1. Y2GaSi3 [Imm2]: r²SCAN real permittivity ε′ at 633 nm -2.2, ε″(633 nm) 21
2. Au12In3Al [P4/mmm]: r²SCAN real permittivity ε′ at 633 nm -14, ε″(633 nm) 11
3. ThTc4Ge2 [Cmmm]: r²SCAN real permittivity ε′ at 633 nm 21, ε″(633 nm) 26
4. Mg6Ag5Ge [P2/m]: r²SCAN real permittivity ε′ at 633 nm -23, ε″(633 nm) 22
5. Zr4CSb2N [P-3m1]: r²SCAN real permittivity ε′ at 633 nm -1.8, ε″(633 nm) 17
6. Sr5Ag4In [P4/mmm]: r²SCAN real permittivity ε′ at 633 nm -1.2, ε″(633 nm) 7.8
7. Pd7AlGe2 [I4/mmm]: r²SCAN real permittivity ε′ at 633 nm -8.5, ε″(633 nm) 20
8. Nb8W2Mo [C2/m]: r²SCAN real permittivity ε′ at 633 nm -4.1, ε″(633 nm) 25
9. YSc2Al9 [P4/mmm]: r²SCAN real permittivity ε′ at 633 nm 9.7, ε″(633 nm) 35
10. Y6SnTe3Se2 [C2/m]: r²SCAN+rVV10 real permittivity ε′ at 633 nm 3.4, ε″(633 nm) 6.3
11. Sc4Rh2PtIn [R-3m]: r²SCAN real permittivity ε′ at 633 nm -2.3, ε″(633 nm) 6.8
12. LaRhC2 [Cc]: r²SCAN real permittivity ε′ at 633 nm 12, ε″(633 nm) 19
13. CaBe2Ge2-type NdNi2As2: r²SCAN real permittivity ε′ at 633 nm 2.6, ε″(633 nm) 17
14. body-centered tetragonal indium: r²SCAN real permittivity ε′ at 633 nm -41, ε″(633 nm) 15
15. Ca3Ga4Ge2 [C2/m]: r²SCAN real permittivity ε′ at 633 nm 15, ε″(633 nm) 16
16. Nb5GaP2 [I4/mcm]: r²SCAN real permittivity ε′ at 633 nm -0.54, ε″(633 nm) 23
17. Y2GeS [I4_1/amd]: r²SCAN real permittivity ε′ at 633 nm 4.2, ε″(633 nm) 10
18. ZrRh2In2 [P-3m1]: r²SCAN real permittivity ε′ at 633 nm 1.2, ε″(633 nm) 16
19. La4Sb2N [I4/mmm]: r²SCAN+rVV10 real permittivity ε′ at 633 nm 6.1, ε″(633 nm) 7.3
20. Pd15Sn4Bi [P4/mmm]: r²SCAN real permittivity ε′ at 633 nm -9.7, ε″(633 nm) 34
21. Pd9ZnIn2 [P4/mmm]: r²SCAN real permittivity ε′ at 633 nm -11, ε″(633 nm) 27
22. La5MgS8 [I-4]: r²SCAN real permittivity ε′ at 633 nm 6.6, ε″(633 nm) 1.2
23. OsBe4Si [F-43m]: r²SCAN real permittivity ε′ at 633 nm 22, ε″(633 nm) 14
24. LaIrZnAl [R3m]: r²SCAN real permittivity ε′ at 633 nm -6.6, ε″(633 nm) 11